Simulation summary

formula; space group; functional; remark; result
MnGe; No. 191; BEEF-vdW; -; net magnetic moment 1.99 μB/formula unit
Li2Tl2OBr2; I4/mmm; rev-vdW-DF2; -; net magnetic moment 0.00 μB per formula unit
MnIr₄CuGa₂; No. 123; LDA; not the ground state; magnetic moment per formula unit 3.16 μB
Cu₃BO₃; No. 12; r²SCAN+rVV10; -; total spin moment 0.00 μB/formula unit